DFT results

r²SCAN+U+rVV10 run on CoC2O4·2H2O (space group #15) finished: TMF = 23 K, Curie–Weiss temperature = -24 K, magnon bandwidth W = 4.1 meV, maximum spin-wave velocity = 3.3 km s⁻¹